formula; space group; system; method; static permittivity, as AMSET was given it; polar phonon's effective energy [meV]
Bi2ScSe4Cl; C2/m; -; phonons at Γ and the response to a field (r²SCAN+rVV10); 40.8; 20
CuAuO2; P21/c; temperature: 600, bands: hse06, carriers: holes, doping: 19; phonons at Γ and the response to a field (r²SCAN+U); 14.8; 22